{"compound": "MnPd₄Zn₅", "space_group": "#123", "method": "r²SCAN", "g(E_F) [per eV per atom]": 0.35}
{"compound": "CsTlAgTe2", "space_group": "C2/m", "method": "r2SCAN+rVV10", "bare plasma frequency ω_pl [eV]": 2.27, "v_F,rms [×10⁵ m/s]": 7.31, "ρ_0λ product [×10⁻¹⁶ Ω m²]": 70.3, "smallest intraband plasma frequency [eV]": 0.21, "highest plasma frequency ω_p in any direction [eV]": 3.90, "ρλ product along the best axis [×10⁻¹⁶ Ω m²]": 23.9}
{"compound": "CrTe5", "space_group": "P2/m", "method": "r2SCAN+rVV10", "volumetric mass density [g/cm^3]": 6.54}
{"compound": "Si₂Ta", "space_group": "#139", "method": "r²SCAN", "volume-normalized absorption cross section of a small nanosphere in water (400–700 nm) [μm²/μm³]": 10, "volume-normalized absorption cross section of a small nanosphere in water (700–1350 nm) [μm²/μm³]": 6.5}
{"compound": "AlGaN₂(000-1)–RhGa interface", "method": "r2SCAN with HSE06 band edges", "remark": "this method failed its lab check", "Schottky barrier to the conduction band [eV]": 2.11, "Schottky barrier to the valence band [eV]": 2.07}
{"compound": "Ag₃GaSc₄", "space_group": "#166", "method": "r²SCAN", "bare plasma frequency ω_pl [eV]": 4.47, "v_F,rms [×10⁵ m/s]": 4.62, "ρ_0λ product [×10⁻¹⁶ Ω m²]": 11.8, "smallest intraband plasma frequency [eV]": 4.33, "highest plasma frequency ω_p in any direction [eV]": 4.54, "ρλ product along the best axis [×10⁻¹⁶ Ω m²]": 11.4}
{"compound": "O₇OsSb₂", "space_group": "#9", "method": "r2SCAN+rVV10", "atomic volume [Å3/atom]": 11.6}
{"compound": "(100)-oriented AsCuGa₂Te₂ surface", "space_group": "#119", "system": "terminated by AsCuGa2Te2 over AsCuGa2Te2, from the bulk band edges", "method": "HSE06", "surface ionization energy [eV]": 4.92}
{"compound": "LaN₃V", "space_group": "#1", "method": "r²SCAN", "most intense Raman peak [cm-1]": 952, "strongest Raman peak area as % of total spectral area": 14, "scattering efficiency of the strongest Raman line [×10⁻⁹ per cm per sr]": 8200, "Raman scattering efficiency integrated over the whole spectrum [×10⁻⁹ per cm per sr]": 58000, "isotropic average of the electronic dielectric tensor": 10.38}
{"compound": "InSbSe₃", "space_group": "#161", "method": "r²SCAN", "remark": "without LO-TO splitting", "maximum zone-center phonon frequency (no LO-TO splitting) [cm-1]": 211}
{"compound": "SiTe₅Y₆", "space_group": "#12", "method": "r2SCAN+rVV10", "single-crystal elastic constant C44 [GPa]": 51.7, "single-crystal elastic constant C55 [GPa]": 51.4, "single-crystal elastic constant C66 [GPa]": 36.7, "single-crystal elastic constant C15 [GPa]": -18.3, "single-crystal elastic constant C25 [GPa]": 18.8, "single-crystal elastic constant C35 [GPa]": 1.4}
{"compound": "Be₁₉CrO₂₀", "space_group": "#164", "method": "r2SCAN+U", "formation enthalpy [eV/atom]": -2.98}
{"compound": "stannite CdCu₂SnTe₄", "system": "Cd vacancy, under the most favorable growth conditions for the defect", "method": "r2SCAN+rVV10 with HSE06 band edges", "remark": "further charges may be stable", "formation energy with the Fermi level at midgap [eV]": 0.80}
{"compound": "AlLa₃S₆", "space_group": "#36", "method": "HSE06", "calculated bandgap energy [eV]": 3.06}
{"compound": "Ti9Se2", "space_group": "Pbam", "system": "dilute Cu solute", "method": "r²SCAN", "remark": "it replaces Se", "solution energy at the solubility limit [eV]": 0.51, "misfit volume ΔV [Å³ per solute atom]": -1.7}
{"compound": "Ba₂CaO₅Sr₂", "space_group": "#8", "method": "HSEsol+SOC", "remark": "doubtful", "harmonic mean of the directional hole effective masses [m₀]": 0.924}
{"compound": "Au₄In₂La", "space_group": "#139", "method": "r²SCAN", "reflectivity at 450 nm [%]": 62, "reflectivity at 550 nm [%]": 66, "reflectivity at 633 nm [%]": 67, "reflectivity at 650 nm [%]": 66}
{"compound": "InGaB2P4", "space_group": "Amm2", "method": "BEEF-vdW", "atomic volume [Å3/atom]": 17.2}
{"compound": "Cl₂O₅Ra₃Y₂", "space_group": "#139", "method": "r2SCAN + spin-orbit coupling", "spin splitting of the valence band [meV]": 0.00, "spin-splitting parameter α of the valence band [eV Å]": 0.00, "spin splitting of the conduction band [meV]": 0.00, "conduction band spin splitting parameter α_c [eV Å]": 0.00}
{"compound": "Hf4TiN5", "space_group": "I4/m", "method": "r²SCAN", "magnitude of e²qQ/h at the Ti site [MHz]": 7.80, "highest zero-field quadrupole resonance frequency of the Ti nuclei [MHz]": 1.67}
{"compound": "hcp Hf", "space_group": "P63/mmc", "measured": "C33 = 196.9 GPa (single crystal, 298 K), C44 = 55.7 GPa (hexagonal, single crystal, 293 K), C66 = 52 GPa (single crystal, 298 K)", "method": "SCAN", "elastic modulus C33 [GPa]": 200, "elastic modulus C44 [GPa]": 49.3, "elastic modulus C66 [GPa]": 56.1}
{"compound": "ClF₂Gd₂O₃Y", "space_group": "#164", "method": "r2SCAN+rVV10", "volumetric mass density [g/cm^3]": 6.25, "energy relative to the most stable decomposition products [meV atom⁻¹]": 16, "energy of cohesion [eV/atom]": 6.68}
{"compound": "Sc2HfAl", "space_group": "P4/mmm", "method": "r²SCAN", "formation enthalpy [eV/atom]": -0.20}
{"compound": "FeNb₂PtSn₂", "space_group": "#122", "system": "at 300 kelvin", "method": "r²SCAN", "lattice contribution to the thermal conductivity [W/(m·K)]": 9.6, "lattice thermal conductivity κ_l in the absence of isotopic disorder [W/(m·K)]": 9.7, "lattice contribution to the thermal conductivity with 100 nm grains [W/(m·K)]": 5.3, "lattice thermal diffusivity (D_lat) [mm²/s]": 4.7, "constant-volume heat capacity [MJ/(m³ K)]": 2.05, "heat-capacity-weighted anharmonic linewidth (% of frequency)": 0.60}